Simulation summary

Calculations on W8Mo [I4/mmm] with r2SCAN yield an energy above the ground-state hull of 8 meV/atom, an E_coh of 7.70 eV per atom, a D(E_F) of 0.39 per eV per atom, an unrenormalised electronic heat capacity coefficient of 8.28 mJ/(mol K²), a ρ of 18.19 g/cm^3 and a DFT+SOC formation energy of 0.011 eV per atom.